Simulation summary

AgAlCa (P-62m, no. 189) was studied in r2SCAN meta-GGA, where its Ca 3d contribution to N(EF) in states per eV per Ca atom equals 0.51, its Ag 4d contribution to N(EF) in states per eV per Ag atom equals 0.049 and its Al 3p contribution to N(EF) in states per eV per Al atom equals 0.49.
Ge3Ta2Ti3 (P63/mcm, no. 193) was studied in r2SCAN meta-GGA, where its average volume per atom equals 16.7 Å^3/atom.
Within r2SCAN meta-GGA, CaPtF5 (C2/c) is found to have a pressure derivative of the band gap of -20.6 meV/GPa, a calculated volumetric deformation potential of the energy gap of 1.53 eV, a calculated derivative of the smallest direct gap with respect to ln V of 1.04 eV, a log-log slope of magnetic moment versus volume of 0.60 and a B of 74.0 GPa.
LaRhSbO6 (P312) was studied in PBEsol+U, where its square of the largest thickness-shear coupling factor k equals 1.6 %, its largest effective transverse piezoelectric coefficient of a clamped film equals 0.55 C m⁻² and its highest figure of merit for piezoelectric energy harvesting equals 1.9 GPa.
CaCs2Te4Th (P2/m, no. 10) was studied in r²SCAN+rVV10, where its rms atomic displacement of cesium per Cartesian direction at 298 K equals 0.152 angstrom, its rms atomic displacement of calcium per Cartesian direction at 298 K equals 0.122 angstrom, its rms atomic displacement of thorium per Cartesian direction at 298 K equals 0.102 angstrom and its rms atomic displacement of tellurium per Cartesian direction at 298 K equals 0.116 angstrom.
F on Se's site in MgZn2Se3 (Cc) (site 4a at 0.37 0.41 0.12, in the growth that favours it most) was studied in r²SCAN with HSE06 band edges, where its defect formation energy E^f for a mid-gap Fermi level equals 1.15 eV.
Within r2SCAN meta-GGA, MoPtTa6 (114) (I4/mmm, no. 139) (outermost layer MoPtTa6, subsurface MoPtTa6) is found to have a surface energy per unit area of 2.68 J m-2.
Within r2SCAN meta-GGA, Co3NPt (Pm-3m, no. 221) (+1% biaxial strain in the (001) plane) (remark: without LO-TO splitting) is found to have a maximum zone-center phonon frequency (no LO-TO splitting) of 637 cm^-1.